Formula & Space group & Method & E_f [eV per atom] \\
\hline
Cu2AuIn2 & P3m1 & PET-OMat-S (machine-learned potential) & -0.07 \\